Computed values

We ran DFT-r2SCAN on YBiRuO₆ (#163) and found that its mean combined spin moment of each Ru atom and the polarization it induces is 2.09 Bohr magnetons.